Simulation summary

Compound	Symmetry	Case	Method	Conduction band minimum below the vacuum level [eV]
monoclinic CaGa2O4	-	(001) surface plane, terminated by 2 O over O, O, Ga, Ga, CaGa and Ga, from the bulk band edges	HSE	3.54
YCrO3	#62	(001) surface plane, terminated by O over 2 O and Y, from the bulk band edges	r2SCAN+U	1.88
Hg3Zn2Te5	R3m	(11-20) surface, 9.0 Å film	HSE	3.84
hexagonal WSi2	#180	(0001) surface plane, terminated by WSi2 over WSi2, from the bulk band edges	r²SCAN	3.75
Sr2MgH6	#164	(01-11) surface plane, terminated by 2 H over H, from the bulk band edges	HSE	1.64
SrTe3	#113	(100) surface plane, 3.9 Å thick layer	r²SCAN	3.76
Ga2TeSe2	#109	(110) surface plane, terminated by a half layer of Se over Ga, from the bulk band edges	r2SCAN+rVV10	3.62
InSb3S6	#11	(100) surface plane, terminated by S over Sb, from the bulk band edges	HSE	3.75